Computed values

Pt3Au2Cu4 intermetallic (space group C2/m), (100) face, film thickness 12.0 Å
functional: HSE
theoretical band gap: 0.00 eV

SrZnB2O5 (space group C2)
functional: HSE
theoretical band gap: 5.54 eV